PET-OMAD, quasi-harmonic to first order (on a structure that the potential relaxed and DFT didn't) predicts that Hg2InPd2 in P4/mbm, #127 has an α_L (directional avg., 300 K, ML potential) of 15.9 ppm/°C, an axial thermal expansivity along a at room temperature using a machine-learned force field of 6.5 ppm/°C, a linear thermal expansion coefficient along the b axis at room temperature from a machine-learned potential of 6.5 ppm/°C and an α_c (300 K, MLIP) of 34.7 ppm/°C.

a learned potential, quasi-harmonic to first order, on a structure that the potential relaxed and DFT didn't predicts that B2C4La in Cmmm, #65 has an α_L (directional avg., 300 K, ML potential) of 4.2 ppm/°C, an average coefficient of linear thermal expansion between 300 and 1000 K from a machine-learned interatomic potential of 5.4 ppm/°C, an average Grüneisen parameter at room temperature from a machine-learning potential of 0.90, a thermal pressure coefficient at room temperature from a machine-learning potential of 1.62 MPa/K, an axial thermal expansivity along a at room temperature using a machine-learned force field of 1.2 ppm/°C and a linear thermal expansion coefficient along the b axis at room temperature from a machine-learned potential of -0.2 ppm/°C.

a learned potential, quasi-harmonic to first order, on a structure that the potential relaxed and DFT didn't predicts that ordered BSe0.5S0.5 in R-3m, #166 has an α_L (directional avg., 300 K, ML potential) of 5.6 ppm/°C, an average coefficient of linear thermal expansion between 300 and 1000 K from a machine-learned interatomic potential of 6.9 ppm/°C, an average Grüneisen parameter at room temperature from a machine-learning potential of 0.27, a thermal pressure coefficient at room temperature from a machine-learning potential of 0.49 MPa/K, an axial thermal expansivity along a at room temperature using a machine-learned force field of 4.9 ppm/°C and a linear thermal expansion coefficient along the b axis at room temperature from a machine-learned potential of 4.9 ppm/°C.

PET-OMat, quasi-harmonic to first order, on a structure that the potential relaxed and DFT didn't predicts that AlCSm2Th in P4/mmm, #123 has an α_L (directional avg., 300 K, ML potential) of 7.1 ppm/°C, an average coefficient of linear thermal expansion between 300 and 1000 K from a machine-learned interatomic potential of 7.6 ppm/°C, an axial thermal expansivity along a at room temperature using a machine-learned force field of 12.9 ppm/°C and a linear thermal expansion coefficient along the b axis at room temperature from a machine-learned potential of 12.9 ppm/°C.

a learned potential, quasi-harmonic to first order, on a structure that the potential relaxed and DFT didn't gives AsLuNi in P-62m, #189 an α_L (directional avg., 300 K, ML potential) of 14.3 ppm/°C, an average coefficient of linear thermal expansion between 300 and 1000 K from a machine-learned interatomic potential of 14.8 ppm/°C, an average Grüneisen parameter at room temperature from a machine-learning potential of 2.20, a thermal pressure coefficient at room temperature from a machine-learning potential of 5.28 MPa/K, an axial thermal expansivity along a at room temperature using a machine-learned force field of 16.6 ppm/°C and a linear thermal expansion coefficient along the b axis at room temperature from a machine-learned potential of 16.6 ppm/°C.

a learned potential, quasi-harmonic to first order, on a structure that the potential relaxed and DFT didn't predicts that AlB4Ni4 in Immm, #71 has an α_L (directional avg., 300 K, ML potential) of 10.3 ppm/°C, an average coefficient of linear thermal expansion between 300 and 1000 K from a machine-learned interatomic potential of 12.0 ppm/°C, an average Grüneisen parameter at room temperature from a machine-learning potential of 1.82, a thermal pressure coefficient at room temperature from a machine-learning potential of 6.61 MPa/K, an axial thermal expansivity along a at room temperature using a machine-learned force field of 11.1 ppm/°C and a linear thermal expansion coefficient along the b axis at room temperature from a machine-learned potential of 13.1 ppm/°C.

a learned potential, quasi-harmonic to first order, on a structure that the potential relaxed and DFT didn't gives Bi3IrZr5 in P6_3/mcm, #193 an α_L (directional avg., 300 K, ML potential) of 10.3 ppm/°C, an average coefficient of linear thermal expansion between 300 and 1000 K from a machine-learned interatomic potential of 10.6 ppm/°C, an average Grüneisen parameter at room temperature from a machine-learning potential of 1.94, a thermal pressure coefficient at room temperature from a machine-learning potential of 3.55 MPa/K, an axial thermal expansivity along a at room temperature using a machine-learned force field of 10.2 ppm/°C and a linear thermal expansion coefficient along the b axis at room temperature from a machine-learned potential of 10.2 ppm/°C.

PET-OMat, quasi-harmonic to first order (on a structure that the potential relaxed and DFT didn't) predicts that Co2CrO6 in C2/m, #12 has an α_L (directional avg., 300 K, ML potential) of 7.8 ppm/°C, an average coefficient of linear thermal expansion between 300 and 1000 K from a machine-learned interatomic potential of 10.0 ppm/°C and an average Grüneisen parameter at room temperature from a machine-learning potential of 1.11.

a learned potential, quasi-harmonic to first order, on a structure that the potential relaxed and DFT didn't gives CaPdPrZn3 in Cm, #8 an α_L (directional avg., 300 K, ML potential) of 17.0 ppm/°C, an average coefficient of linear thermal expansion between 300 and 1000 K from a machine-learned interatomic potential of 17.4 ppm/°C, an average Grüneisen parameter at room temperature from a machine-learning potential of 1.64 and a thermal pressure coefficient at room temperature from a machine-learning potential of 3.16 MPa/K.

a learned potential, quasi-harmonic to first order, on a structure that the potential relaxed and DFT didn't predicts that MnNi3O4 in Cmmm, #65 has an α_L (directional avg., 300 K, ML potential) of 10.1 ppm/°C, an average coefficient of linear thermal expansion between 300 and 1000 K from a machine-learned interatomic potential of 11.7 ppm/°C, an average Grüneisen parameter at room temperature from a machine-learning potential of 1.65, a thermal pressure coefficient at room temperature from a machine-learning potential of 5.92 MPa/K, an axial thermal expansivity along a at room temperature using a machine-learned force field of 9.6 ppm/°C and a linear thermal expansion coefficient along the b axis at room temperature from a machine-learned potential of 10.5 ppm/°C.

a learned potential, quasi-harmonic to first order, on a structure that the potential relaxed and DFT didn't predicts that In7Pt3 in Im-3m, #229 has an α_L (directional avg., 300 K, ML potential) of 10.7 ppm/°C, an average coefficient of linear thermal expansion between 300 and 1000 K from a machine-learned interatomic potential of 11.0 ppm/°C, an average Grüneisen parameter at room temperature from a machine-learning potential of 1.83, a thermal pressure coefficient at room temperature from a machine-learning potential of 3.53 MPa/K, an axial thermal expansivity along a at room temperature using a machine-learned force field of 10.7 ppm/°C and a linear thermal expansion coefficient along the b axis at room temperature from a machine-learned potential of 10.7 ppm/°C.

a learned potential, quasi-harmonic to first order, on a structure that the potential relaxed and DFT didn't predicts that MoNiB in Pnma has an α_L (directional avg., 300 K, ML potential) of 6.8 ppm/°C, an average coefficient of linear thermal expansion between 300 and 1000 K from a machine-learned interatomic potential of 7.9 ppm/°C, an average Grüneisen parameter at room temperature from a machine-learning potential of 1.83, a thermal pressure coefficient at room temperature from a machine-learning potential of 6.02 MPa/K, an axial thermal expansivity along a at room temperature using a machine-learned force field of 8.1 ppm/°C and a linear thermal expansion coefficient along the b axis at room temperature from a machine-learned potential of 3.6 ppm/°C.